With HSE06, we obtain for AlAg2SbS4 [P1, #1] a clamped-ion dielectric permittivity ε(∞) of 6.86, a refractive index of 2.62, a double refraction of 0.368, a below-gap reflectance of 0.200 and an electronic polarisability of 28.9 Å³ per formula unit. Calculations on Ni2W(CN)8 [I4/mcm] with HSE06 yield a clamped-ion dielectric permittivity ε(∞) of 2.82, a refractive index of 1.68, a double refraction of 0.073, a below-gap reflectance of 0.064 and an electronic polarisability of 33.6 Å³ per formula unit. Calculations on CuNdOTe [P4/nmm, #129] with HSE06 yield a clamped-ion dielectric permittivity ε(∞) of 7.30, a refractive index of 2.70, a double refraction of 0.190, a below-gap reflectance of 0.211 and an electronic polarisability of 12.8 Å³ per formula unit. With HSE06, we obtain for La3YZr4O14 [R-3m] a clamped-ion dielectric permittivity ε(∞) of 4.16, a refractive index of 2.04, a double refraction of 0.001, a below-gap reflectance of 0.117 and an electronic polarisability of 37.9 Å³ per formula unit.